{"formula": "C6N4", "sg": "P21/c", "xc": "SevenNet-l3i5+D3(BJ) (machine-learned potential)", "volume of the unit cell [Å³]": 309.7, "number of atoms in the cell": 20}
{"formula": "MgBi2", "sg": "R-3m", "xc": "r²SCAN+rVV10", "volume of the unit cell (hexagonal axes, Z = 9) [Å³]": 831.6, "volume per atom [Å³]": 30.80}
{"formula": "TiZn", "sg": "P4/mmm", "xc": "r²SCAN+SOC", "volume of the unit cell (2 atoms) [Å³]": 30.40, "volume per atom [Å³]": 15.20}
{"formula": "scandium disilicide (ScSi2)", "sg": "Cmcm", "xc": "HSE12s+SOC", "volume of the unit cell (12 atoms) [Å³]": 199.6}